Ni(C2H8N2)(C2O4) (#12); r2SCAN+rVV10; S_vib at 50 K: 15 J/(mol K); S_vib at 100 K: 53 J/(mol K); S_vib at 200 K: 131 J/(mol K); S_vib at 298 K: 200 J/(mol K); S_vib at 600 K: 370 J/(mol K); S_vib at 1000 K: 542 J/(mol K)